Nd2FeCo17Si8 (Fmmm) by DFT (r2SCAN) -> cell volume 1384 Å³, number of atoms in the cell 112, volume per atom 12.36 Å³
CoAuSn₄ (P4/mmm) by DFT (PBEsol) -> unit cell volume 130.9 Å³, number of atoms in the cell 6
CaF₂ (P4₂/mnm) by DFT (LDA) -> conventional cell volume 89.17 Å³, number of atoms in the cell 6, volume per atom 14.86 Å³
YWN₂ (Pnma) by r2SCAN+rVV10 -> unit cell volume (Z = 4) 190.1 Å³
cubic Mg₂Sn by DFT (PBEsol) -> unit cell volume (Z = 4) 306.4 Å³
LaSi₃As₅ (P1̄) by r2SCAN+rVV10 -> unit cell volume (36 atoms) 846.4 Å³
ScBeB₄ (Pbam) by DFT (r2SCAN) -> unit cell volume (Z = 4) 203.5 Å³
RbPbCl₃ (Pnma) by DFT (PBEsol) -> volume of the unit cell (Z = 4) 651.6 Å³
HfWO₅ (P4/nmm) by r2SCAN+rVV10 -> cell volume (Z = 2) 205.1 Å³
Ni₃TeO₆ (P1) by r2SCAN+U -> cell volume V (40 atoms) 424.4 Å³
GeSiTe3 (P1) by r2SCAN+rVV10 -> unit cell volume 691.0 Å³, number of atoms in the cell 20
Au₃Tl₂InO₆ (C2/m) by DFT (PBEsol) -> cell volume (24 atoms) 375.9 Å³